Simulation summary

With HSE06, we obtain for indium(III) nitride (InN) a calculated smallest direct gap of 0.705 eV. As measured, it has a band gap of 0.7 eV (wurtzite, 298 K, approximate).